First-principles data

Ni3RhTe8 in C2/m by r2SCAN+rVV10 -> L* (CIELAB colour) 83, a* -1, colour coordinate b* 5, CIELAB chroma C* 5
Ta4Ni9Cu3 in Pmm2 by DFT-r2SCAN -> L* (CIELAB colour) 78, a* 0.00, colour coordinate b* -2, CIELAB chroma C* 2
Sr2MgPt4Ge3 in P-4m2 by DFT-r2SCAN -> L* (CIELAB colour) 77, a* 1, colour coordinate b* 7, CIELAB chroma C* 7
Mg3Pt4Al7 in C2/m by DFT-r2SCAN -> L* (CIELAB colour) 86, a* 0.00, colour coordinate b* 3, CIELAB chroma C* 3
MgPdCuAl in F-43m by DFT-r2SCAN -> L* (CIELAB colour) 73, a* 31, colour coordinate b* 3, CIELAB chroma C* 31
Y3AgAl8 in R3m by DFT-r2SCAN -> L* (CIELAB colour) 83, a* -1, colour coordinate b* 3, CIELAB chroma C* 3
Rh2Sn in Pnma by DFT-r2SCAN -> L* (CIELAB colour) 80, a* 2, colour coordinate b* 6, CIELAB chroma C* 6
BaScIn in P4/nmm by DFT-r2SCAN -> L* (CIELAB colour) 73, a* -1, colour coordinate b* 1, CIELAB chroma C* 1
VW4Cr in P4/mmm by DFT-r2SCAN -> L* (CIELAB colour) 81, a* 0.00, colour coordinate b* 1, CIELAB chroma C* 1
Hf3TiN4 in Pm-3m by DFT-r2SCAN -> L* (CIELAB colour) 96, a* -6, colour coordinate b* 13, CIELAB chroma C* 14
Mo3NiB3 in Cmcm by DFT-r2SCAN -> L* (CIELAB colour) 81, a* -1, colour coordinate b* 6, CIELAB chroma C* 6
Y8Bi3SbTe4 in R-3m by r2SCAN+rVV10 -> L* (CIELAB colour) 63, a* -2, colour coordinate b* -4, CIELAB chroma C* 4
La3Zn3In2 in Cmcm by DFT-r2SCAN -> L* (CIELAB colour) 80, a* 0.00, colour coordinate b* 1, CIELAB chroma C* 1
CoIn2 in P4/mmm by DFT-r2SCAN -> L* (CIELAB colour) 77, a* -1, colour coordinate b* 7, CIELAB chroma C* 7
Ti3Zn in Pmmn by DFT-r2SCAN -> L* (CIELAB colour) 80, a* 0.00, colour coordinate b* 2, CIELAB chroma C* 2
TaZn2 in P63/mmc by DFT-r2SCAN -> L* (CIELAB colour) 77, a* 5, colour coordinate b* 5, CIELAB chroma C* 7